Computed values

* MgTi2Pd3 (P4/mmm): GGA-PBEsol wavenumber of the lowest-lying optical phonon at the Brillouin zone centre (negative if imaginary) 79.18 1/cm
* Mg(NO3)3(001) surface (Cc), terminated by Mg over O: r²SCAN electron work function 8.23 eV
* P-Cu2WS4: r2SCAN and r2SCAN+rVV10 optical dielectric constant 5.81, ionic dielectric constant 0.32, optical refractive index 2.41, optical anisotropy Δn 0.471, below-bandgap Fresnel reflectance 0.171, electronic polarizability αe 22.1 Å³ per formula unit
* TiMo3 (Fm-3m): r²SCAN volume 15.6 A^3/atom